DFT results

compound & symmetry & theory & remark & lattice thermal conductivity anisotropy κ_max/κ_min at room temperature (r2SCAN+U, BTE) & smallest principal value of the lattice thermal conductivity tensor at room temperature from the Boltzmann transport equation with r²SCAN+U [W/mK] & average lattice thermal conductivity at room temperature (r2SCAN+U) [W/mK] \\
\hline
NiCrO4·H2O & C2/c & Boltzmann equation in r2SCAN+U & without scattering by spins & 1.43 & 2.95 & 3.74 \\